Simulation summary

* PdGaO₂ in P6₃/mmc, neutral Pd monovacancy, 32-atom supercell, elemental reference states: DFT-r2SCAN ΔEf 1.83 eV
* PbCdSeTe in P1, neutral Te interstitial, 36-atom cell, from the pure elements: r2SCAN-L (remark: doubtful: it includes the strain energy of another functional's geometry) ΔEf 0.58 eV